Calculated properties

Ni1 Sc3 Te2 Y3 (P-62m, No. 189) by DFT (r2SCAN) -> Y 4d PDOS at E_F (states/eV/Y atom) 1.01, Sc 3d PDOS at E_F (states/eV/Sc atom) 1.49, Ni 3d PDOS at E_F (states/eV/Ni atom) 0.65, Te 5s PDOS at E_F (states/eV/Te atom) 0.006, Te 5p PDOS at E_F (states/eV/Te atom) 0.059
Ba2 Cl1 F7 Mn1 Ni1 (P21/m, No. 11) by r²SCAN+U -> valence-band effective DOS at room temperature 7.5e+20 cm⁻³, splitting between the top valence band and the next same-spin band 0.00 eV, separation of the valence-band edges of the two spin channels 1.59 eV
Zr2TiTaS8 (P-3m1) by r²SCAN+D3(BJ) -> formation energy per atom -1.60 eV/atom
amorphous Zn–Ge–W–O (19 at.% Zn, 11.2 at.% Ge, 7.1 at.% W and 62.7 at.% O) by r²SCAN+rVV10 (remark: a learned potential made the glass) -> Cahill minimum lattice thermal conductivity at room temperature 0.79 W/m-K, high-temperature amorphous limit of thermal conductivity (Cahill–Pohl) 0.86 W/m-K, longitudinal sound velocity 4.13 km/s, transverse sound velocity 2.18 km/s
Ba8 Cu6 I2 O15 (Fm-3m, No. 225) by r²SCAN+U -> crystal density 6.39 g/cc, ΔE vs. competing phases 84 meV/atom
Au2 K4 O1 Rb2 (I4/mmm, No. 139) by DFT (r2SCAN) -> DOS at the Fermi level (SOC included) 0.49 per eV per atom
B1 Ca1 Ga2 Rh2 (P4/mmm, No. 123) by DFT (r2SCAN) -> Ga-site V_zz -4.11 ×10²¹ V/m², Ga quadrupolar asymmetry parameter η_Q 0.00, magnitude of the Ga quadrupole coupling constant 17.0 MHz, highest nuclear quadrupole resonance frequency of gallium 8.49 MHz, B-site V_zz 1.82 ×10²¹ V/m², B quadrupolar asymmetry parameter η_Q 0.00
ZnGa2O4(111) on top of BiNbO4(010) by r²SCAN+rVV10 with HSE06 band edges -> band offset VBM(ZnGa2O4) − VBM(BiNbO4) -0.21 eV
SmCu2In (Fm-3m) by DFT (r2SCAN) -> average QTAIM charge of Sm 1.38 e, average QTAIM charge of Cu -0.58 e, average QTAIM charge of In -0.21 e
CsTlIn2I4 (P2/m), +1% uniaxial strain along [010] by DFT (PBEsol) -> calculated direct gap E_g,dir 1.833 eV
C32H24Br4N8O10Zn (P-1, No. 2) by r²SCAN+rVV10 -> effective electron mass in the a direction 1.5 m₀
Mn1 S6 Ta2 (C2/m, No. 12) by r²SCAN+rVV10 -> mean force-constant self-term for Mn 184 N/m, mean force-constant self-term for Ta 280 N/m, mean force-constant self-term for S 165 N/m
Ba2 Se3 Zn1 (Pnma, No. 62) by DFT (r2SCAN) -> r2SCAN-BTE phonon thermal conductivity at room temperature, maximised over all directions 1.78 W/m-K
As1 P1 Sb2 Ta4 (P-3m1, No. 164) by SevenNet-0 (machine-learned potential) -> formation energy per atom -0.33 eV/atom
amorphous ZrSiO4, point defect B(Si), mean across sites by hybrid DFT (HSE06) (remark: this method missed its lab check; a learned potential made the glass; only 1 of 6 sites gave a value) -> vertical transition level (-1 → 0) relative to the valence band maximum 0.06 eV, E_CBM − ε_vert(-1→0) 5.55 eV
Ir4 Pd1 Y5 (P4/mmm, No. 123) by DFT (r2SCAN) -> reflectivity (450 nm) 31 %, reflectivity (550 nm) 51 %, reflectivity (633 nm) 65 %, reflectivity (650 nm) 66 %
C3 In3 Mo2 V4 (C2/c, No. 15) by DFT (r2SCAN) -> V 3d PDOS at E_F (states/eV/V atom) 1.20, Mo 4d PDOS at E_F (states/eV/Mo atom) 0.90, In 5s PDOS at E_F (states/eV/In atom) 0.023, In 5p PDOS at E_F (states/eV/In atom) 0.14, C 2p PDOS at E_F (states/eV/C atom) 0.070
ilmenite-type CuVO3 (R-3), Cu on V's site, in the growth that favours it most by r²SCAN with HSE06 band edges (remark: further charges may be stable) -> defect formation energy of the -1 charge state for E_F at the valence band edge 3.00 eV, defect formation energy of the -2 charge state for E_F at the valence band edge 3.14 eV, defect formation energy of the -3 charge state for E_F at the valence band edge 4.13 eV, defect formation energy of the -4 charge state for E_F at the valence band edge 5.38 eV
K2HgGeS4 (I-42m) by hybrid DFT (HSE06) -> calculated energy gap 3.25 eV
Be2 Cd1 O3 (Pca21, No. 29) by DFT (r2SCAN) -> formation energy per atom -2.36 eV/atom
Cl5 Os1 Tl1 (P-1, No. 2) by r²SCAN+rVV10 shifted to the HSE06 gap -> calculated optical absorption onset relative to E_g 0.28 eV, direct absorption edge (α = 10 μm⁻¹) 2.29 eV, α_dir(589 nm) 5.0 per μm, photovoltaic efficiency limit of a 0.5 μm film from direct optical transitions 23.9 %
Ca1 Sb1 Sr1 (I4/mmm, No. 139), (100) slab, slab thickness = 9.7 Å by HSE12s -> calculated energy gap 0.23 eV
Rh1 Si1 Zr2 (Pmc21, No. 26) by DFT (r2SCAN) -> Zr 4d PDOS at E_F (states/eV/Zr atom) 1.02, Rh 4d PDOS at E_F (states/eV/Rh atom) 0.58, Si 3p PDOS at E_F (states/eV/Si atom) 0.18
Cu1 In1 Se4 Sn1 (I-4, No. 82) by r²SCAN+rVV10 -> average QTAIM charge of Cu 0.41 e, average QTAIM charge of In 1.10 e, average QTAIM charge of Sn 1.23 e, average QTAIM charge of Se -0.68 e
Ga4Sb3As (P-43m), (110) surface, ending in Ga2Sb2 over Ga2SbAs, from the bulk band edges by r²SCAN+rVV10 -> E_vac − E_VBM 4.74 eV
Mg1 O9 P3 (Cc, No. 9) by r²SCAN and HSE06 -> ε_s 10.4
C6H24N4O8 (P-1, No. 2) by hybrid DFT (HSE06) -> calculated smallest direct gap 6.21 eV, calculated E_gap with SO coupling 6.18 eV
Fe1 Sb1 Zn1 (P4/nmm, No. 129) by PET-OMat-S (machine-learned potential) -> formation energy per atom 0.00 eV/atom
C5H2N4 (Pca21, No. 29) by r²SCAN+rVV10 -> C44 14.7 GPa, C55 4.3 GPa, C66 6.6 GPa
Ga4 Mn5 Zn1 (P4/mmm, No. 123) by DFT (r2SCAN) -> Zn magnetic moment -0.11 Bohr magnetons
La2ScAu4Al3 (P-4m2) by DFT (r2SCAN) -> B_0 94 GPa
Al4 Ni5 Sc1 (P4/mmm, No. 123), point defect Ag(Ni) (14-fold site), 1/20 substitution by TM (remark: doubtful: it includes the strain energy of another functional's geometry) -> energy of substitution 1.62 eV